DFT results

| Compound | Symmetry | System | Method | Computed Eg [eV] | measured |
|---|---|---|---|---|---|
| InGaP2 | R3m | R3m order with 12% unlike pairs | HSE | 1.5 | InGaP2 (phase not stated): band gap = 1.83 eV (p-type layer in tandem cell) |
| PdRhIn2 | Fm-3m | on the lattice of PdNiIn2 | HISS+SOC | 0.0 | - |
| Cs3CuCd2Cl9 | C2/m | - | r2SCAN+U+rVV10 | 1.0 | - |
| W₂VSnSe₈ (tungsten vanadium tin selenide) | P3m1 | on the lattice of W2VSnS8 | HSE | 0.0 | - |
| rubidium hexafluoroantimonate | R3̄ | - | HSE | 7.8 | - |
| lutetium(III) telluride | Fddd | - | HSE | 1.2 | - |
| Rb₂VBr₅ (rubidium vanadium bromide) | I4mm | - | rSCAN | 0.0 | - |
| bismuth telluride | R3̄m | at 3 GPa | HSE | 0.0 | Bi2Te3 (R-3m) at ambient pressure: band gap = 0.13 eV (298 K) |